[r2SCAN+rVV10] LiPb2YTe4 (space group P2/m, no. 10): calculated band gap = 1.03 eV
[HSE06] GeVI4 (space group C2/m, no. 12): calculated band gap = 2.62 eV
[HSE06] Ba3Fe2PdO9 (space group P-3m1, no. 164): calculated band gap = 0.00 eV
[r2SCAN] Fe2Co2NiIrAl2 (space group P-4m2): calculated band gap = 0.00 eV
[HSE06] Cs2SrPaSe4 (space group P2/m, no. 10): calculated band gap = 2.18 eV
[HSE06] AgHg2ScSe3S (space group Cm, no. 8), same cell size and shape as AgHg2GaSe3S: calculated band gap = 1.63 eV
[HSE06] SrCa3U2N6 (space group C2/m): calculated band gap = 2.22 eV
[HSE06] HfAl2P2Se2 (space group P-3m1, no. 164): calculated band gap = 0.00 eV
[HSE06] HfTi2Ni4As4 (space group Pm, no. 6): calculated band gap = 0.00 eV
[HSE03] SnPt2STe2Se3 (space group Cm): calculated band gap = 0.39 eV
[PBEsol+DMFT] BaMoSbO6 (space group P312, no. 149): calculated band gap = 0.00 eV
[HSE06] KLiCoCl4 (space group P21/m, no. 11): calculated band gap = 4.58 eV
[HSE06] Ba2NpO5 (space group C2/c, no. 15): calculated band gap = 4.06 eV
[HSE06] InAlSeS2 (space group Cmc21, no. 36): calculated band gap = 2.54 eV
[HSEsol] Sn3Ge2Si (space group I-4m2, no. 119): calculated band gap = 0.25 eV
[HSE06] Bi4Ti3O12 (space group Cc): calculated band gap = 3.79 eV; vs observed: Bi4Ti3O12 (phase not stated): band gap 3.1 eV